DFT results

- (-111) Al4Cu6Se16Zn7 surface (P1): DFT-r2SCAN surface energy 0.47 J/m^2
- (11-20) F3NO surface (R3m): r2SCAN+rVV10 surface energy 0.04 J/m^2
- (010) BrClI2Zn2 surface (Cmc21): DFT-r2SCAN surface energy 0.02 J/m^2
- HgCd2Te2Se (Cmc21), (110) surface, ending in HgCdTeSe over Cd: r2SCAN+rVV10 surface energy 0.30 J/m^2